{"formula": "triclinic MnNa2KCl6", "sg": "P1", "xc": "HSE06", "calculated band-gap energy [eV]": 1.80}
{"formula": "LaFCl2", "sg": "R3m", "case": "at 8 GPa", "xc": "mTASK", "calculated band-gap energy [eV]": 5.82}
{"formula": "tetragonal FeGeMoO6", "sg": "P42nm", "xc": "r2SCAN+U", "calculated band-gap energy [eV]": 1.96}
{"formula": "triclinic CuLi3B3O7", "sg": "P-1", "xc": "HSE06", "calculated band-gap energy [eV]": 4.52}
{"formula": "orthorhombic HfPuLiS4", "sg": "Imma", "xc": "HSE06", "calculated band-gap energy [eV]": 1.41}
{"formula": "orthorhombic zinc sulfate (ZnSO4)", "sg": "Pmn21", "xc": "HSE06", "calculated band-gap energy [eV]": 6.23}
{"formula": "MgAl2Se4", "sg": "P-42m", "xc": "rev-vdW-DF2", "calculated band-gap energy [eV]": 2.01}
{"formula": "rhombohedral RhInF6", "sg": "R-3", "xc": "HSE06", "calculated band-gap energy [eV]": 3.85}
{"formula": "ScBr3", "sg": "R-3", "experiment": "optical gap 3.5 eV (p to d band edge, approximate, optical absorption)", "xc": "GW (G₀W₀@r2SCAN)", "calculated band-gap energy [eV]": 5.41}
{"formula": "CaScSe2", "case": "(100) film, about 8 Å thick ({110} on the underlying cubic axes), with Ba for the outermost Ca", "xc": "r2SCAN", "calculated band-gap energy [eV]": 0.00}
{"formula": "tetragonal CdYAsO", "sg": "P4/nmm", "xc": "HSE06", "calculated band-gap energy [eV]": 1.49}
{"formula": "tetragonal BiAg2LaO2Se2", "sg": "P4mm", "xc": "HSE06", "calculated band-gap energy [eV]": 1.13}
{"formula": "monoclinic VNbSrO6", "sg": "P21/c", "xc": "r2SCAN", "calculated band-gap energy [eV]": 3.58}
{"formula": "Fe7InN2", "sg": "P4/mmm", "xc": "WC", "calculated band-gap energy [eV]": 0.00}
{"formula": "trigonal TiHfCl6", "sg": "P-31m", "xc": "HSE06+D3(BJ)", "remark": "doubtful", "calculated band-gap energy [eV]": 1.56}
{"formula": "monoclinic InPd2F8", "sg": "C2/m", "case": "+1% uniaxial strain along [010]", "xc": "HSE06", "calculated band-gap energy [eV]": 0.00}